- Nb3CrC4 (space group Pm-3m): r2SCAN meta-GGA ΔHf -0.49 eV/atom
- Sc4C2SCl (space group R-3m, rhombohedral): r2SCAN meta-GGA cell volume per atom 15.6 Å^3/atom
- Rh2Hf (space group Cmmm, orthorhombic): r2SCAN meta-GGA theoretical VBM–CBM gap 0.00 eV
- La3O3Se (space group R-3, rhombohedral): r2SCAN meta-GGA ΔHf -3.28 eV/atom
- PdCoRuV (space group Pmmm, orthorhombic): HSE06 hybrid DFT density of states within about 0.2 eV of the Fermi energy 0.339 states/eV per atom, average vF 5.760 10⁵ m/s, G_Hill 154.3 GPa, VRH Young's modulus 388.9 GPa, isotropic Poisson ratio (VRH) 0.260, vL (polycrystal) 6.734 km s⁻¹
- InAl2Co4Ge (space group Pmmm, orthorhombic): rVV10 magnetic moment per atom 0.21 μB/atom
- Sr2BiFeO6 (space group I4/m): r2SCAN+U shifted to the HSE06 gap theoretical absorption edge offset above Eg 0.73 eV, direct absorption edge (α = 10 μm⁻¹) 3.02 eV, direct contribution to the absorption coefficient at 589 nm 0.17 per μm, photovoltaic efficiency limit of a 0.5 μm film from direct optical transitions 10.9 %
- CuIrScSi2 (space group I-4m2, tetragonal): r2SCAN meta-GGA Sc-3d N(EF) per eV per Sc atom 0.94, Ir-5d N(EF) per eV per Ir atom 0.74, Cu-3d N(EF) per eV per Cu atom 0.22, Si-3p N(EF) per eV per Si atom 0.34
- Al9Hf2Sc (space group P4/mmm, tetragonal): r2SCAN meta-GGA avg. Im ε_inter for λ from 800 to 2500 nm 31
- HgCu2SiTe2S2 (space group C2, monoclinic): strained cells' levels (r2SCAN, without spin-orbit coupling) deformation potential constant E1 for electrons 5.3 eV
- InTi2 (space group Cmcm, orthorhombic), (001)-oriented surface, 12.0 Å slab: HSEsol (remark: doubtful: it includes the strain energy of another functional's geometry) specific surface energy 2.01 J m⁻²
- ULi4O5 (space group I4/m, tetragonal): N12 static relative permittivity 16.7